First-principles data

Formula, Space group, Method, Result
trigonal BaAgAu2Zn2, "P-3m1, No. 164", DFT-r2SCAN, unit cell volume (6 atoms) 132.5 Å³
orthorhombic Ti2GeO6, "C222, No. 21", DFT-PBE, unit cell volume (18 atoms) 346.2 Å³
rhombohedral ordered K0.5Na0.5I, "R-3m, No. 166", r²SCAN+rVV10, unit cell volume (hexagonal axes) 451.2 Å³; number of atoms in the cell 12
haydeeite (Cu3Mg(OH)6Cl2), -, vdW-DF2, unit cell volume (18 atoms) 212.4 Å³
Y6Bi5Te7, Pmm2, r²SCAN+rVV10, unit cell volume 530.1 Å³; number of formula units Z 1; volume per atom 29.45 Å³
Nb6AlIr, Pm-3, PW91, unit cell volume 140.4 Å³; number of formula units Z 1; volume per atom 17.55 Å³
SrCaGaAl, Amm2, DFT-r2SCAN, unit cell volume 241.0 Å³; number of formula units Z 2
orthorhombic Fe3NiO4, "Pmmm, No. 47", PET-OMat-S (machine-learned potential), unit cell volume 83.07 Å³; number of formula units Z 1
monoclinic Ga7InAs8, "Pm, No. 6", MACE-MPA-0 (machine-learned potential), unit cell volume 391.6 Å³; number of formula units Z 1; volume per atom 24.47 Å³
cubic BaAgZn2, "Fm-3m, No. 225", WC, unit cell volume (Z = 4) 368.4 Å³; volume per atom 23.02 Å³
monoclinic RuCo3NiSi10, "Cm, No. 8", DFT-r2SCAN, unit cell volume 391.1 Å³; number of formula units Z 2
ordered Hf0.5Zr0.5O2, "Pc, No. 7", DFT-PBEsol, unit cell volume (12 atoms) 132.7 Å³
GaAl3P2As2, Amm2, GFN1-xTB (tight binding), unit cell volume 348.7 Å³; number of formula units Z 2; volume per atom 21.79 Å³
rhombohedral Sc2AsO, "R-3m, No. 166", DFT-PBEsol, unit cell volume (hexagonal axes) 179.6 Å³; number of formula units Z 3
trigonal Ti2MoS4Se2, "P3m1, No. 156", r²SCAN+rVV10, unit cell volume (9 atoms) 183.7 Å³; volume per atom 20.41 Å³
tetragonal PbCaZr2O6, "I-42m, No. 121", DFT-PBEsol, unit cell volume (20 atoms) 268.7 Å³
Sc2AuAg, Pmma, DFT-PBEsol, unit cell volume (Z = 2) 157.1 Å³
hexagonal CaIn2, "P63/mmc, No. 194", DFT-r2SCAN, unit cell volume (6 atoms) 162.2 Å³; volume per atom 27.03 Å³
hcp Re, -, DFT-PBEsol, unit cell volume 29.11 Å³; number of atoms in the cell 2
tetragonal Ni3Pd, "I4/mmm, No. 139", DFT-r2SCAN, unit cell volume (8 atoms) 93.92 Å³
monoclinic ordered InP0.5As0.5, "Cm, No. 8", DFT-PBE, unit cell volume 448.0 Å³; number of atoms in the cell 16
rhombohedral NaLiTaNbS6, "R3, No. 146", DFT-PBE, unit cell volume (hexagonal axes) 625.5 Å³; number of formula units Z 3
tetragonal MgZr3, "I4/mmm, No. 139", DFT-r2SCAN, unit cell volume (Z = 4) 359.4 Å³
2H-InAs, -, GFN1-xTB (tight binding), unit cell volume (4 atoms) 112.4 Å³; volume per atom 28.10 Å³
Mn2IrNi3Ga2, P-4m2, SevenNet-l3i5 (machine-learned potential), unit cell volume 101.8 Å³; number of formula units Z 1
rhombohedral GaF3, -, DFT-HSE06, unit cell volume (hexagonal axes) 293.0 Å³; number of atoms in the cell 24
hexagonal RbPb2AsBr2, "P-6m2, No. 187", DFT-r2SCAN, unit cell volume 202.4 Å³; number of formula units Z 1
PtZnSi4N4, P42/mcm, DFT-PBEsol, unit cell volume 581.2 Å³; number of formula units Z 2; volume per atom 29.06 Å³
hexagonal NiNbS4, "P-6m2, No. 187", PBE+D3(BJ), unit cell volume 105.7 Å³; number of atoms in the cell 6
tetragonal NbSbO5, "P4/nmm, No. 129", DFT-PBEsol, unit cell volume (Z = 2) 197.7 Å³
Rb6MgBr8, Fm-3m, r²SCAN+rVV10, unit cell volume (Z = 4) 2439 Å³
orthorhombic Sr2ZrHfO6, "Amm2, No. 38", MACE-MPA-0+D3(BJ) (machine-learned potential), unit cell volume 286.1 Å³; number of formula units Z 2